Simulation summary

DFT (r2SCAN) predicts that LuO₄U (P4/mmm, No. 123) has an elongation of the equilibrium crystal habit of 1.1, a flatness of the Wulff polyhedron of 1, a surface area fraction of the dominant form on the equilibrium crystal shape of 76 %, a surface energy weighted by Wulff facet area fractions of 0.84 J m⁻², an E_f of a 5 nm nanoparticle of -3.644 eV per atom and a Wadell sphericity of the Wulff polyhedron of 0.87.